Simulation summary

Within DFT (r2SCAN), orthorhombic zinc tin nitride (Pna21, No. 33) is found to have a unit cell volume of 216.2 Å³ and a number of atoms in the cell of 16.
Within DFT (r2SCAN), LiY2MgSn2Bi2 (P-4m2, No. 115) is found to have a unit cell volume (8 atoms) of 209.1 Å³.
Within HSE06+D3(BJ), C10H6F6N2O2 (P-1, No. 2) is found to have a unit cell volume (Z = 1) of 270.3 Å³.
Within DFT-PBEsol, K4CdBi2 (R-3m) is found to have a unit cell volume (hexagonal axes) of 960.6 Å³, a number of atoms in the cell of 21 and a volume per atom of 45.74 Å³.
Within PBE+D3(BJ), chalcopyrite copper thiogallate (I-42d, No. 122) is found to have a unit cell volume (Z = 4) of 294.5 Å³.
RbKI2O6 (Pm, No. 6) was studied in SevenNet-0 (machine-learned potential), where its unit cell volume equals 192.5 Å³ and its number of formula units Z equals 1.
Within DFT (r2SCAN), intermetallic RhSn4 (P3121, No. 152) is found to have a unit cell volume (Z = 3) of 349.8 Å³.
BaTiO3 (Pm-3m) was studied in DFT-PBE, where its unit cell volume equals 65.97 Å³ and its number of atoms in the cell equals 5.